DFT results

compound & space group & theory & result & expt. \\
\hline
Cu$_2$BeBr$_4$ & #121 & r2SCAN shifted to the HSE06 gap & refractive index for 589 nm light polarised normal to the c axis 1.99; index of refraction for c-polarized light (589 nm) 1.97 & - \\
LaMnN$_2$ & #1 & r2SCAN shifted to the HSE06 gap & refractive index for 589 nm light polarised at an angle of 47° to the b-axis 3.51; n(589 nm) at 43° from c 3.53; RI at 589 nm (other vibration direction at 47° to the b-axis) 3.75 & - \\
RaGdCuSe3 & Cmcm & r2SCAN+rVV10 shifted to the HSE06 gap & refractive index n along [100] at λ = 589 nm 2.78; index of refraction along b at a wavelength of 589 nm 2.67; index of refraction for c-polarized light (589 nm) 2.80 & - \\
K$_2$CoPd$_2$O$_6$ & #12 & r2SCAN+U shifted to the HSE06 gap & RI (λ = 589 nm, ⊥ ab plane) 2.24; index of refraction along b at a wavelength of 589 nm 2.84; refractive index n along [100] at λ = 589 nm 2.85 & - \\
Rb$_3$Tl(SeO$_4$)$_2$ & #164 & r2SCAN shifted to the HSE06 gap & refractive index for 589 nm light polarised normal to the c axis 1.73; index of refraction for c-polarized light (589 nm) 1.76 & - \\
KPbB$_5$O$_9$ & #14 & r2SCAN shifted to the HSE06 gap & index of refraction along b at a wavelength of 589 nm 1.68; n(589 nm) at 30° from c 1.69; principal refractive index at 589 nm (34° from a) 1.71 & - \\
Ca$_2$Nb$_2$O$_7$ & #36 & r2SCAN shifted to the HSE06 gap & refractive index n along [100] at λ = 589 nm 2.10; index of refraction along b at a wavelength of 589 nm 2.11; index of refraction for c-polarized light (589 nm) 2.13 & Ca2Nb2O7 (phase not stated): refractive index = 2.16 (single crystal, middle principal value), refractive index = 1.97 (single crystal, least principal value) \\
MnTa2S6 & P-1 & r2SCAN+rVV10 shifted to the HSE06 gap & refractive index for 589 nm light polarised at an angle of 28° to the b-axis 2.94; n(589 nm) at 44° from c 3.55; principal refractive index at 589 nm (8° from a) 4.63 & - \\
NaAgPdSe$_2$ & #36 & r2SCAN shifted to the HSE06 gap & refractive index n along [100] at λ = 589 nm 4.44; index of refraction along b at a wavelength of 589 nm 3.67; index of refraction for c-polarized light (589 nm) 3.33 & - \\
SrU(BO$_3$)$_2$ & #148 & r2SCAN+U shifted to the HSE06 gap & refractive index for 589 nm light polarised normal to the c axis 1.80; index of refraction for c-polarized light (589 nm) 1.73 & - \\
La$_4$NiCo$_3$O$_{12}$ & #2 & r2SCAN+U shifted to the HSE06 gap & index of refraction at 589 nm almost perpendicular to the ab-plane 3.03; principal refractive index at 589 nm (11° from a) 3.69; refractive index for 589 nm light polarised at an angle of 12° to the b-axis 3.74 & - \\
NaGeOsO5 & C2/c & r2SCAN shifted to the HSE06 gap & RI (589 nm, ⊥ bc plane) 2.24; index of refraction along b at a wavelength of 589 nm 2.27; index of refraction for c-polarized light (589 nm) 3.83 & - \\
BaCu2GeSe4 & P3121 & r2SCAN+rVV10 shifted to the HSE06 gap & refractive index for 589 nm light polarised normal to the c axis 3.27; index of refraction for c-polarized light (589 nm) 3.28 & - \\
ZnGa$_2$S$_4$ & #121 & r2SCAN shifted to the HSE06 gap & refractive index for 589 nm light polarised normal to the c axis 2.43; index of refraction for c-polarized light (589 nm) 2.45 & - \\
VP$_2$S$_6$ & #1 & r2SCAN+rVV10 shifted to the HSE06 gap & principal refractive index at 589 nm (19° from a) 2.48; refractive index for 589 nm light polarised at an angle of 27° to the b-axis 2.59; n(589 nm) at 18° from c 2.95 & - \\
LaBi$_3$Ti$_3$O$_{12}$ & #7 & r2SCAN shifted to the HSE06 gap & refractive index at 589 nm nearly parallel to a* 2.39; n(589 nm) at 7° from c 2.40; index of refraction along b at a wavelength of 589 nm 2.43 & - \\
Y$_6$PdBr$_{10}$ & #2 & r2SCAN+rVV10 shifted to the HSE06 gap & n(589 nm) at 35° from c 1.98; principal refractive index at 589 nm (39° from a) 2.18; refractive index for 589 nm light polarised at an angle of 24° to the b-axis 2.16 & - \\
RbSrRhF6 & Imma & r2SCAN shifted to the HSE06 gap & refractive index n along [100] at λ = 589 nm 1.60; index of refraction along b at a wavelength of 589 nm 1.55; index of refraction for c-polarized light (589 nm) 1.56 & - \\
TbHoSi$_2$O$_7$ & #5 & r2SCAN shifted to the HSE06 gap & n(589 nm) at 3° from c 1.70; index of refraction along b at a wavelength of 589 nm 1.74; refractive index at 589 nm nearly parallel to a* 1.75 & - \\
BiScBr$_6$ & #5 & r2SCAN shifted to the HSE06 gap + spin-orbit coupling & RI (λ = 589 nm, ⊥ ab plane) 2.19; refractive index n along [100] at λ = 589 nm 2.31; index of refraction along b at a wavelength of 589 nm 2.32 & - \\
BaGa$_2$Ge$_2$O$_8$ & #14 & r2SCAN shifted to the HSE06 gap & n(589 nm) at 5° from c 1.68; refractive index at 589 nm nearly parallel to a* 1.69; index of refraction along b at a wavelength of 589 nm 1.69 & - \\
Ba$_5$SnTe$_6$ & #12 & r2SCAN+rVV10 shifted to the HSE06 gap & index of refraction along b at a wavelength of 589 nm 2.87; principal refractive index at 589 nm (30° from a) 2.87; n(589 nm) at 11° from c 2.88 & - \\
K$_3$AgCr$_2$O$_8$ & #164 & r2SCAN shifted to the HSE06 gap & refractive index for 589 nm light polarised normal to the c axis 2.09; index of refraction for c-polarized light (589 nm) 2.08 & - \\
scheelite-type NaNdMo$_2$O$_8$ & - & r2SCAN shifted to the HSE06 gap & refractive index for 589 nm light polarised normal to the c axis 2.13; index of refraction for c-polarized light (589 nm) 2.07 & - \\
C18H17N3 & P-1 & r2SCAN+rVV10 shifted to the HSE06 gap & refractive index for 589 nm light polarised at an angle of 47° to the b-axis 1.58; principal refractive index at 589 nm (38° from a) 1.91; refractive index for 589 nm light polarised at an angle of 44° to the b-axis 3.92 & - \\
YAlSe$_3$ & #6 & r2SCAN+rVV10 shifted to the HSE06 gap & principal refractive index at 589 nm (4° from a) 2.47; index of refraction at 589 nm almost perpendicular to the ab-plane 2.58; index of refraction along b at a wavelength of 589 nm 2.66 & - \\
MnFe3(PO4)4 & Pm & r2SCAN+U shifted to the HSE06 gap & principal refractive index at 589 nm (21° from a) 1.87; index of refraction along b at a wavelength of 589 nm 1.90; n(589 nm) at 22° from c 1.96 & - \\
RbScO$_2$ & #166 & r2SCAN shifted to the HSE06 gap & refractive index for 589 nm light polarised normal to the c axis 1.95; index of refraction for c-polarized light (589 nm) 1.86 & - \\
K$_2$Hg$_3$Ge$_2$Se$_8$ & #41 & r2SCAN+rVV10 shifted to the HSE06 gap & refractive index n along [100] at λ = 589 nm 2.87; index of refraction along b at a wavelength of 589 nm 2.90; index of refraction for c-polarized light (589 nm) 2.53 & - \\
Cs2ZnFe3F12 & C2/m & r2SCAN+U shifted to the HSE06 gap & refractive index for 589 nm light polarised at an angle of 13° to the b-axis 1.56; principal refractive index at 589 nm (20° from a) 1.57; n(589 nm) at 50° from c 1.60 & - \\
ZnNpF$_6$·3H$_2$O & #15 & r2SCAN shifted to the HSE06 gap & index of refraction along b at a wavelength of 589 nm 1.53; n(589 nm) at 28° from c 1.55; principal refractive index at 589 nm (30° from a) 1.57 & - \\
CoH2Br2 & C2/m & r2SCAN+U+rVV10 shifted to the HSE06 gap & n(589 nm) at 7° from c 1.81; index of refraction along b at a wavelength of 589 nm 1.89; refractive index at 589 nm nearly parallel to a* 1.91 & - \\